Simulation summary

| Compound | Space group | System | Theory | Remark | Result |
|---|---|---|---|---|---|
| rutile (titania) | - | Cl(i) center | HSE06 | - | transition level above valence band (+1/-1) 2.05 eV; transition level below conduction band (+1/-1) 1.35 eV |
| AgZnAsO4 | #82 | Li(Zn) center | r2SCAN with HSE06 band edges | further charges may be stable | transition level above valence band (0/-1) 1.33 eV; transition level below conduction band (0/-1) 1.47 eV |
| Rb3Ac2BiS6 | #12 | Zr(Ac) center | HSE06 | - | transition level above valence band (-2/-3) 3.19 eV; transition level below conduction band (-2/-3) 0.57 eV |
| Sm2O2(CN2) | P-3m1 | Zr on Sm's site | r2SCAN with HSE06 band edges | 4f levels left out | transition level above valence band (+1/0) 4.16 eV; transition level below conduction band (+1/0) 0.89 eV |